Calculated properties

r²SCAN gives Pr2Hf2O5S2 (I4/mmm) a S 3p orbital occupancy per atom of 4.7 and a mean energy of the filled sulfur 3p states measured from the valence band edge of -1.46 eV.
r²SCAN gives MgTiRhIn (P4mm) a Ti 3d orbital occupancy per atom of 2.8, a normalized first moment of the occupied Ti 3d projected density of states about E_F of -2.18 eV, a Rh 4d orbital occupancy per atom of 8.5, a normalized first moment of the occupied Rh 4d projected density of states about E_F of -3.16 eV, an In 5s orbital occupancy per atom of 1.2 and a normalized first moment of the occupied In 5s projected density of states about E_F of -6.14 eV.
r²SCAN gives S3 Ti2 (C2/c) a Ti 3d orbital occupancy per atom of 2.8, a normalized first moment of the occupied Ti 3d projected density of states about E_F of -3.08 eV, a S 3p orbital occupancy per atom of 4.6 and a normalized first moment of the occupied S 3p projected density of states about E_F of -4.13 eV.
r²SCAN predicts that MnPdTiSe4 (Cm) has a Mn 3d orbital occupancy per atom of 5.4, a normalized first moment of the occupied Mn 3d projected density of states about E_F of -3.41 eV, a Pd 4d orbital occupancy per atom of 9.0, a normalized first moment of the occupied Pd 4d projected density of states about E_F of -3.32 eV, a Ti 3d orbital occupancy per atom of 2.7 and a normalized first moment of the occupied Ti 3d projected density of states about E_F of -2.97 eV.
r2SCAN+rVV10 predicts that Tl3Se2F (C2/c) has a Tl 6s orbital occupancy per atom of 1.6, a mean energy of the filled thallium 6s states measured from the valence band edge of -4.66 eV, a Tl 6p orbital occupancy per atom of 0.9, a mean energy of the filled thallium 6p states measured from the valence band edge of -3.15 eV, a Se 4p orbital occupancy per atom of 4.4 and a mean energy of the filled selenium 4p states measured from the valence band edge of -1.85 eV.
r²SCAN predicts that Mg6InGa2 (Immm) has an In 5s orbital occupancy per atom of 1.6, a normalized first moment of the occupied In 5s projected density of states about E_F of -5.68 eV, an In 5p orbital occupancy per atom of 3.4, a normalized first moment of the occupied In 5p projected density of states about E_F of -2.60 eV, a Ga 4s orbital occupancy per atom of 1.5 and a normalized first moment of the occupied Ga 4s projected density of states about E_F of -6.45 eV.
r²SCAN gives Au6 Ba1 Pd6 (Immm) a Ba 5p orbital occupancy per atom of 6.0, a normalized first moment of the occupied Ba 5p projected density of states about E_F of -12.82 eV, a Pd 4d orbital occupancy per atom of 9.4, a normalized first moment of the occupied Pd 4d projected density of states about E_F of -2.28 eV, an Au 5d orbital occupancy per atom of 9.8 and a normalized first moment of the occupied Au 5d projected density of states about E_F of -3.90 eV.
r²SCAN gives Au3 Bi4 Pd2 (C2/m) a Bi 6p orbital occupancy per atom of 3.1 and a normalized first moment of the occupied Bi 6p projected density of states about E_F of -3.27 eV.
r2SCAN+rVV10 predicts that Pd2AuTe4 (C2/m) has a Te 5p orbital occupancy per atom of 4.2 and a normalized first moment of the occupied Te 5p projected density of states about E_F of -3.66 eV.
r²SCAN gives In1 La2 Zn6 (P-3m1) a La 5d orbital occupancy per atom of 2.8, a normalized first moment of the occupied La 5d projected density of states about E_F of -2.04 eV, a La 4f orbital occupancy per atom of 0.2, a normalized first moment of the occupied La 4f projected density of states about E_F of -1.30 eV, a Zn 3d orbital occupancy per atom of 10 and a normalized first moment of the occupied Zn 3d projected density of states about E_F of -7.45 eV.
r²SCAN gives Ge2 La3 Zn4 (C2/m) a Ge 4s orbital occupancy per atom of 1.5, a normalized first moment of the occupied Ge 4s projected density of states about E_F of -8.35 eV, a Ge 4p orbital occupancy per atom of 3.5 and a normalized first moment of the occupied Ge 4p projected density of states about E_F of -2.06 eV.
r²SCAN predicts that Co1 Cu4 S4 (I-42m) has a Cu 3d orbital occupancy per atom of 9.6, a normalized first moment of the occupied Cu 3d projected density of states about E_F of -2.79 eV, a Co 3d orbital occupancy per atom of 7.6, a normalized first moment of the occupied Co 3d projected density of states about E_F of -3.35 eV, a S 3p orbital occupancy per atom of 4.9 and a normalized first moment of the occupied S 3p projected density of states about E_F of -4.39 eV.
r2SCAN+rVV10 predicts that C10H12Co2N2O10 (P21/c) has a C 2p orbital occupancy per atom of 2.3, a mean energy of the filled carbon 2p states measured from the valence band edge of -6.46 eV, an O 2p orbital occupancy per atom of 4.8 and a mean energy of the filled oxygen 2p states measured from the valence band edge of -4.96 eV.
r2SCAN+rVV10 gives C6H8ClNO (P21/c) a N 2p orbital occupancy per atom of 3.5, a mean energy of the filled nitrogen 2p states measured from the valence band edge of -6.63 eV, a Cl 3p orbital occupancy per atom of 5.7 and a mean energy of the filled chlorine 3p states measured from the valence band edge of -0.23 eV.
r²SCAN predicts that K4 O19 S4 V2 (P-1) has a K 3p orbital occupancy per atom of 6.0, a mean energy of the filled potassium 3p states measured from the valence band edge of -10.79 eV, a V 3d orbital occupancy per atom of 2.9, a mean energy of the filled vanadium 3d states measured from the valence band edge of -3.51 eV, a S 3p orbital occupancy per atom of 1.2 and a mean energy of the filled sulfur 3p states measured from the valence band edge of -5.95 eV.
r²SCAN gives Ga3 Ir1 Mg3 (C2/m) an Ir 5d orbital occupancy per atom of 8.4, a normalized first moment of the occupied Ir 5d projected density of states about E_F of -2.66 eV, a Ga 4s orbital occupancy per atom of 1.4, a normalized first moment of the occupied Ga 4s projected density of states about E_F of -6.47 eV, a Ga 4p orbital occupancy per atom of 2.7 and a normalized first moment of the occupied Ga 4p projected density of states about E_F of -3.02 eV.
r²SCAN gives O6 Sb1 Sc1 Ti1 (P-31c) a Sc 3d orbital occupancy per atom of 1.0, a mean energy of the filled scandium 3d states measured from the valence band edge of -2.69 eV, a Ti 3d orbital occupancy per atom of 1.9, a mean energy of the filled titanium 3d states measured from the valence band edge of -3.03 eV, a Sb 5s orbital occupancy per atom of 0.6 and a mean energy of the filled antimony 5s states measured from the valence band edge of -7.57 eV.
r²SCAN predicts that La1 Mn4 Si2 (P42/mnm) has a La 5d orbital occupancy per atom of 2.5, a normalized first moment of the occupied La 5d projected density of states about E_F of -2.55 eV, a La 4f orbital occupancy per atom of 0.2, a normalized first moment of the occupied La 4f projected density of states about E_F of -1.86 eV, a Mn 3d orbital occupancy per atom of 5.6 and a normalized first moment of the occupied Mn 3d projected density of states about E_F of -3.28 eV.
r²SCAN gives In1 Pd3 Sn2 (Cmcm) a Pd 4d orbital occupancy per atom of 9.3, a normalized first moment of the occupied Pd 4d projected density of states about E_F of -3.46 eV, an In 5s orbital occupancy per atom of 1.3, a normalized first moment of the occupied In 5s projected density of states about E_F of -5.44 eV, an In 5p orbital occupancy per atom of 1.8 and a normalized first moment of the occupied In 5p projected density of states about E_F of -3.19 eV.
r²SCAN predicts that La2 Na3 S6 Y1 (C2/m) has a La 5d orbital occupancy per atom of 1.8, a La 4f orbital occupancy per atom of 0.2, a mean energy of the filled lanthanum 4f states measured from the valence band edge of -0.72 eV, an Y 4d orbital occupancy per atom of 1.7, a S 3p orbital occupancy per atom of 4.9 and a mean energy of the filled sulfur 3p states measured from the valence band edge of -1.18 eV.
r2SCAN+U predicts that Co1 Mg30 O32 Sn1 (P4/mmm) has an O 2p orbital occupancy per atom of 5.5 and a mean energy of the filled oxygen 2p states measured from the valence band edge of -5.23 eV.
r²SCAN gives Sc4Pd3Ga (R-3m) a Sc 3d orbital occupancy per atom of 1.7, a normalized first moment of the occupied Sc 3d projected density of states about E_F of -2.29 eV, a Pd 4d orbital occupancy per atom of 9.3, a normalized first moment of the occupied Pd 4d projected density of states about E_F of -3.64 eV, a Ga 4s orbital occupancy per atom of 1.3 and a normalized first moment of the occupied Ga 4s projected density of states about E_F of -6.50 eV.
r²SCAN predicts that Cu1 Ho1 Pb1 Se3 (Pnma) has a Se 4p orbital occupancy per atom of 4.7 and a mean energy of the filled selenium 4p states measured from the valence band edge of -2.79 eV.
r2SCAN+rVV10 predicts that Ag5 Pd1 Te6 (C2/m) has a Te 5p orbital occupancy per atom of 4.5 and a normalized first moment of the occupied Te 5p projected density of states about E_F of -3.02 eV.